At the HISS level, CsRb2NbSe3Te [Cm] (remark: without LO-TO splitting) shows a highest optical phonon frequency at Γ of 330 cm-1. At the r2SCAN level, LaMg2Cu2 [I4/mmm] (remark: without LO-TO splitting) shows a highest optical phonon frequency at Γ of 304 cm-1. At the SevenNet-0 (machine-learned potential) level, ZrFe6P4 [P-6m2] (remark: without LO-TO splitting) shows a highest optical phonon frequency at Γ of 341 cm-1. At the PBEsol level, InAl3P2Sb2 [P-4m2] (on the lattice of InGa3P2Sb2) (remark: without LO-TO splitting) shows a highest optical phonon frequency at Γ of 386 cm-1. According to r2SCAN+U, spodiosite-type Ca2CrO4Cl (remark: without LO-TO splitting) has a highest optical phonon frequency at Γ of 892 cm-1. At the SevenNet-l3i5 (machine-learned potential) level, NbTi3C2Si2 [Pmm2] (remark: without LO-TO splitting) shows a highest optical phonon frequency at Γ of 651 cm-1. According to SevenNet-0+D3(BJ) (machine-learned potential), SnSiO4 [Pnc2] (remark: without LO-TO splitting) has a highest optical phonon frequency at Γ of 881 cm-1. At the r2SCAN level, LiAu2BiCl6 [R-3] (remark: without LO-TO splitting) shows a highest optical phonon frequency at Γ of 254 cm-1. At the rVV10 level, GaCl [C2/m] (+2.4% shear strain between [100] and [010]) (remark: doubtful: it relaxed to a cell whose proportions differ from the given one's by over 8%; without LO-TO splitting) shows a highest optical phonon frequency at Γ of 291 cm-1. At the r2SCAN level, MnCrNbTe4 [Cm] (remark: has imaginary modes; without LO-TO splitting) shows a highest optical phonon frequency at Γ of 229 cm-1. At the r2SCAN+D3(BJ) level, ordered PtSe1.2Te0.8 [P3m1] (at 2 GPa) (remark: without LO-TO splitting) shows a highest optical phonon frequency at Γ of 212 cm-1. At the PET-OMAD-S (machine-learned potential) level, TiWO5 [Pmc21] (remark: without LO-TO splitting) shows a highest optical phonon frequency at Γ of 1029 cm-1. According to PET-OMAD-S (machine-learned potential), Hf5SnN8 [F-43m] (remark: without LO-TO splitting) has a highest optical phonon frequency at Γ of 790 cm-1. At the r2SCAN level, Ca4Si2O7F2 [P2_1/c] (remark: without LO-TO splitting) shows a highest optical phonon frequency at Γ of 1063 cm-1. At the PET-OMAD-S (machine-learned potential) level, YPdAs [P6_3mc] (remark: without LO-TO splitting) shows a highest optical phonon frequency at Γ of 230 cm-1. At the r2SCAN level, Al4HfTiO10 [Amm2] (remark: without LO-TO splitting) shows a highest optical phonon frequency at Γ of 878 cm-1.